First-principles data

r2SCAN shifted to the HSE06 gap predicts that RbKNpF6 (P-31c, #163) has an E_onset (direct absorption, α = 1/μm) of 7.82 eV, a computed absorption onset relative to the band gap of 3.62 eV, an E_onset (direct absorption, α = 10/μm) of 8.08 eV, an absorption coefficient at 589 nm from direct transitions of 0.00 per μm and a η_max of an ideal 0.5 μm thick solar cell (direct transitions only) of 0.0 %.
r2SCAN+U shifted to the HSE06 gap predicts that Sr2NiF7 (P21/c, #14) has an E_onset (direct absorption, α = 1/μm) of 3.34 eV, a computed absorption onset relative to the band gap of 0.04 eV, an E_onset (direct absorption, α = 10/μm) of 4.95 eV, an absorption coefficient at 589 nm from direct transitions of 0.00 per μm and a η_max of an ideal 0.5 μm thick solar cell (direct transitions only) of 1.4 %.
r2SCAN shifted to the HSE06 gap predicts that GaAsO3 (Pcca) has an E_onset (direct absorption, α = 1/μm) of 4.02 eV, a computed absorption onset relative to the band gap of 0.77 eV, an E_onset (direct absorption, α = 10/μm) of 5.12 eV, an absorption coefficient at 589 nm from direct transitions of 0.00 per μm and a η_max of an ideal 0.5 μm thick solar cell (direct transitions only) of 0.1 %.
r2SCAN shifted to the HSE06 gap gives Ge2ON2 (Imm2, #44) an E_onset (direct absorption, α = 1/μm) of 4.66 eV, a computed absorption onset relative to the band gap of 0.41 eV, an E_onset (direct absorption, α = 10/μm) of 5.45 eV, an absorption coefficient at 589 nm from direct transitions of 0.00 per μm and a η_max of an ideal 0.5 μm thick solar cell (direct transitions only) of 0.0 %.
r2SCAN+rVV10 shifted to the HSE06 gap predicts that La4O4ICl3 (P4mm, #99) has an E_onset (direct absorption, α = 1/μm) of 5.25 eV, a computed absorption onset relative to the band gap of 0.43 eV, an E_onset (direct absorption, α = 10/μm) of 6.06 eV, an absorption coefficient at 589 nm from direct transitions of 0.00 per μm and a η_max of an ideal 0.5 μm thick solar cell (direct transitions only) of 0.0 %.
r2SCAN+rVV10 shifted to the HSE06 gap gives InAlS3 (Cmc21, #36) an E_onset (direct absorption, α = 1/μm) of 3.22 eV, a computed absorption onset relative to the band gap of 0.21 eV, an E_onset (direct absorption, α = 10/μm) of 3.73 eV, an absorption coefficient at 589 nm from direct transitions of 0.00 per μm and a η_max of an ideal 0.5 μm thick solar cell (direct transitions only) of 2.6 %.